First-principles data

Within PET-OMat-S (machine-learned potential), Na2ZrAs2 [P-3m1] is found to have a lowest optical phonon frequency at Γ (imaginary shown as negative) of 93.02 cm⁻¹.
Within r2SCAN+rVV10, the (112) surface of TlHClF [Ima2] is found to have a surface energy of 0.27 J m-2.
Within DFT-r2SCAN, the (10-11) surface of Ho2Zn17 [R-3m] (Zn-terminated, with 2 Zn beneath) is found to have a WF of 4.25 eV.
Sn substituting for Zr (next to 3 S and 3 Se) in a sheet of Zr2TiS3Se3 (1 in 6) was studied in r2SCAN+rVV10, where its CBM depth below vacuum equals 5.77 eV.